HSE06 on a learned potential's paths run on Ag2SiS3 in P21/c, V_Ag migration, ion charge: 1, path: the easiest finished: activation barrier for hopping = 0.17 eV
HSE06 run on zinc blende CdTe, diffusion of interstitial Cl, q=+1 finished: ΔEm for 3D migration = 0.66 eV
HSE06 run on BAs in F-43m, Al migration by the vacancy mechanism, zinc-blende, on B's site, paired with a vacancy of B, charge -3 (remark: The r2SCAN search in 216 sites also met a path whose top is at only about 3.4 eV) finished: ΔEm for 3D migration = 3.87 eV, highest TS energy among impurity hops = 1.08 eV
r²SCAN run on β-Si3N4, diffusion of interstitial Cr, q=+2, unpaired electrons: 4 (remark: this method missed its lab check) finished: energy barrier to migration along [0 0 1] = 0.34 eV